At the G0W0@r2SCAN level, MoTiHfO₇ (Cmcm, No. 63) (gap: G0W0) shows a calculated least direct gap by G0W0, before the exciton of 1.83 eV.